First-principles data

[PET-OMAD-S (machine-learned potential)] orthorhombic Li7Pb2 in Cmmm: volume of the conventional unit cell (Z = 4) = 651.0 Å³